DFT results

compound  space group  system  functional  remark  result
tetragonal ordered In0.25Ga0.5Al0.25P  I-4, No. 82  -  DFT (PBEsol)  -  hole effective mass (harmonic mean over directions) 0.236 m₀; isotropic shear modulus μ (Hill approximation) 44.84 GPa; VRH-averaged elastic modulus E 113.4 GPa; elastic stiffness constant C11 122.0 GPa; elastic stiffness constant C12 60.00 GPa
tetragonal SrGeS2  P4/mmm, No. 123  -  r2SCAN meta-GGA  -  hole effective mass (harmonic mean over directions) 0.116 m₀; isotropic shear modulus μ (Hill approximation) 34.71 GPa; VRH-averaged elastic modulus E 87.22 GPa; elastic stiffness constant C11 109.3 GPa; elastic stiffness constant C12 49.40 GPa
KTlO  C2/m  -  r2SCAN meta-GGA  -  hole effective mass (harmonic mean over directions) 1.566 m₀
orthorhombic Cd2BiPO6  Cmc2_1, No. 36  -  AK13  doubtful  hole effective mass (harmonic mean over directions) 2.584 m₀
monoclinic ordered Sc0.375Ga0.125Al0.5N  Cm, No. 8  +1% biaxial strain in the (010) plane  r2SCAN meta-GGA  doubtful  hole effective mass (harmonic mean over directions) 1.258 m₀
tetragonal FrRb2TaO4  I-42m, No. 121  -  mBJ  doubtful  hole effective mass (harmonic mean over directions) 4.243 m₀
monoclinic ordered PbMgSe0.5S0.5Te  Pm, No. 6  -  N12  -  hole effective mass (harmonic mean over directions) 0.333 m₀
tetragonal ReAlSn  I4mm, No. 107  -  DFT (PBEsol)  doubtful: the gap is so narrow that the bands may be inverted  hole effective mass (harmonic mean over directions) 0.626 m₀
cubic NaScOsH6  F-43m, No. 216  -  DFT-LDA  -  hole effective mass (harmonic mean over directions) 4.661 m₀
stannite Cu2CdGeS4  -  -  r2SCAN meta-GGA  -  hole effective mass (harmonic mean over directions) 0.360 m₀
monoclinic C22H8NiO6S12  P2_1/c, No. 14  at 3 GPa  r2SCAN+D3(BJ)  -  hole effective mass (harmonic mean over directions) 1.353 m₀
CsRb3Br8  Cm  -  r2SCAN+SOC  doubtful  hole effective mass (harmonic mean over directions) 0.856 m₀
Rb2GaAlO4  I-4  -  TM  -  hole effective mass (harmonic mean over directions) 2.433 m₀
ScGeBiTe4  -  atomically thin sheet, +1.5% biaxial strain in its plane  r2SCAN meta-GGA  -  hole effective mass (harmonic mean over directions) 0.547 m₀; energy difference ΔE with respect to the unstrained lattice 3.173 meV atom⁻¹; mean in-plane 2D stress (positive = tensile) 1.603 N/m
Mg2Ge2As3P  C2  -  r2SCAN meta-GGA  -  hole effective mass (harmonic mean over directions) 0.229 m₀; highest Γ-point phonon frequency of the simulation cell 362.3 cm^-1; energy relative to the composition-weighted average of MgGeP2 and MgGeAs2 in their I-42d forms 2.051 meV atom⁻¹
rhombohedral CdPb3S3Se  R3m, No. 160  -  r2SCAN meta-GGA  -  hole effective mass (harmonic mean over directions) 0.323 m₀
monoclinic ordered LiAlSe0.5S1.5  C2, No. 5  -  HISS  doubtful  hole effective mass (harmonic mean over directions) 0.733 m₀
rhombohedral RbAgF6  R-3m, No. 166  -  optB88-vdW  doubtful  hole effective mass (harmonic mean over directions) 4.000 m₀
cubic NaGaH4  F-43m, No. 216  -  r2SCAN+D4  -  hole effective mass (harmonic mean over directions) 0.805 m₀
tetragonal KHBr2  I4/mcm, No. 140  +3% shear strain between [001] and [100]  rSCAN  -  hole effective mass (harmonic mean over directions) 1.052 m₀; energy difference ΔE with respect to the unstrained lattice 0.441 meV atom⁻¹; shear stress 0.170 GPa
Ag2GeSTe2  Cmc21  -  TASK  -  hole effective mass (harmonic mean over directions) 0.774 m₀; median optical excitation energy 3.837 eV
tetragonal Pb7SnTe8  P4/mmm, No. 123  -  v2-sregTM  -  hole effective mass (harmonic mean over directions) 0.100 m₀
tetragonal ordered Cs0.5Rb0.5BaP  P-4m2, No. 115  -  AM05  -  hole effective mass (harmonic mean over directions) 0.991 m₀; isotropic shear modulus μ (Hill approximation) 6.89 GPa; VRH-averaged elastic modulus E 18.72 GPa; elastic stiffness constant C11 31.78 GPa; elastic stiffness constant C12 22.84 GPa
monoclinic InSi3C3N  Pm, No. 6  -  DFT-LDA  -  hole effective mass (harmonic mean over directions) 0.645 m₀
trigonal Na2ThP2  P-3m1, No. 164  -  r2SCAN+D4+SOC  doubtful  hole effective mass (harmonic mean over directions) 0.631 m₀
monoclinic Na2HOCl  P2_1/m, No. 11  -  r2SCAN+D4  doubtful  hole effective mass (harmonic mean over directions) 2.220 m₀
C6H2B2Cl2O4  P-1  at 6 GPa  rVV10  doubtful  hole effective mass (harmonic mean over directions) 1.156 m₀
tetragonal LiCa2NS  P4/mmm, No. 123  -  LAK  doubtful  hole effective mass (harmonic mean over directions) 1.076 m₀
rhombohedral Mg2AlBiO6  R3, No. 146  -  r2SCAN+rVV10  doubtful  hole effective mass (harmonic mean over directions) 2.119 m₀
triclinic BiP3O4F4  P1, No. 1  -  r2SCAN+D4  doubtful  hole effective mass (harmonic mean over directions) 1.938 m₀
MgAl2Se4  I-42m  -  DFT (PBEsol)  doubtful  hole effective mass (harmonic mean over directions) 0.875 m₀
alpha-WSnO4  -  +1.2% shear strain between [010] and [001]  r2SCAN meta-GGA  -  hole effective mass (harmonic mean over directions) 1.822 m₀; energy difference ΔE with respect to the unstrained lattice 0.413 meV atom⁻¹; shear stress 0.789 GPa